DFT results

1. SnGeS3 (P21/c): r²SCAN + spin-orbit coupling undoped conductivity over relaxation time (best conducting, 900 K) 0.00040 ×10¹⁸ per Ω m s, undoped conductivity over relaxation time (second, 900 K) 0.00027 ×10¹⁸ per Ω m s, undoped conductivity over relaxation time (third, 900 K) 0.00013 ×10¹⁸ per Ω m s
2. black phosphorus: r²SCAN + spin-orbit coupling (remark: The undoped crystal's own electrons and holes change the coefficient by 10 μV/K or more up to 10¹⁹ per cm³ at 300 K, up to 10¹⁹ at 600 K and up to 10²⁰ at 900 K, and the second set's often at heavier doping and lower temperature too. Those values, of which some even have their sign reversed, hang on the gap, and on giving electrons and holes the same relaxation time. r2SCAN can close a real gap. HSE06 gives these bands a gap of 0.41 eV) undoped conductivity over relaxation time (c, 300 K) 2.3 ×10¹⁸ per Ω m s, undoped conductivity over relaxation time (c, 600 K) 5.0 ×10¹⁸ per Ω m s, undoped conductivity over relaxation time (c, 900 K) 8.7 ×10¹⁸ per Ω m s
3. LiBeP (P4/nmm): r²SCAN + spin-orbit coupling undoped conductivity over relaxation time (900 K) 0.00092 ×10¹⁸ per Ω m s
4. Ag3 S8 Te1 Y3 (R-3m): r²SCAN + spin-orbit coupling undoped conductivity over relaxation time (900 K) 0.00070 ×10¹⁸ per Ω m s
5. Hg1 Te2 Zn1 (I-42d): HSE06 + spin-orbit coupling undoped conductivity over relaxation time (600 K) 0.0014 ×10¹⁸ per Ω m s, undoped conductivity over relaxation time (900 K) 0.031 ×10¹⁸ per Ω m s
6. thorium(IV) phosphide (Th₃P₄) (I-43d): r²SCAN + spin-orbit coupling (remark: The undoped crystal's own electrons and holes change the coefficient by 10 μV/K or more up to 10¹⁹ per cm³ at 600 K and up to 10²⁰ at 900 K, and the second set's often at heavier doping and lower temperature too. Those values, of which some even have their sign reversed, hang on the gap, and on giving electrons and holes the same relaxation time. r2SCAN usually makes a gap too narrow. HSE06 gives these bands a gap of 0.55 eV) undoped conductivity over relaxation time (300 K) 0.00091 ×10¹⁸ per Ω m s, undoped conductivity over relaxation time (600 K) 0.16 ×10¹⁸ per Ω m s, undoped conductivity over relaxation time (900 K) 1.1 ×10¹⁸ per Ω m s
7. As1 Au1 Na2 (Cmcm): r²SCAN + spin-orbit coupling (remark: The undoped crystal's own electrons and holes change the coefficient by 10 μV/K or more up to 10¹⁹ per cm³ at 600 K and up to 10¹⁹ at 900 K, and the second set's often at heavier doping and lower temperature too. Those values, of which some even have their sign reversed, hang on the gap, and on giving electrons and holes the same relaxation time. r2SCAN usually makes a gap too narrow. HSE06 gives these bands a gap of 0.69 eV) undoped conductivity over relaxation time (a, 300 K) 0.00020 ×10¹⁸ per Ω m s, undoped conductivity over relaxation time (a, 600 K) 0.043 ×10¹⁸ per Ω m s, undoped conductivity over relaxation time (a, 900 K) 0.30 ×10¹⁸ per Ω m s, undoped conductivity over relaxation time (b, 300 K) 0.00017 ×10¹⁸ per Ω m s, undoped conductivity over relaxation time (b, 600 K) 0.038 ×10¹⁸ per Ω m s, undoped conductivity over relaxation time (b, 900 K) 0.30 ×10¹⁸ per Ω m s
8. Ni1 P1 Sc1 (Pnma): r²SCAN + spin-orbit coupling (remark: The undoped crystal's own electrons and holes change the coefficient by 10 μV/K or more up to 10²⁰ per cm³ at 300 K, up to 10²⁰ at 600 K and up to 10²¹ at 900 K, and the second set's often at heavier doping and lower temperature too. Those values, of which some even have their sign reversed, hang on the overlap, and on giving electrons and holes the same relaxation time. r2SCAN can close a real gap. HSE06 gives these bands no gap) undoped conductivity over relaxation time (300 K) 11 ×10¹⁸ per Ω m s, undoped conductivity over relaxation time (600 K) 16 ×10¹⁸ per Ω m s, undoped conductivity over relaxation time (900 K) 23 ×10¹⁸ per Ω m s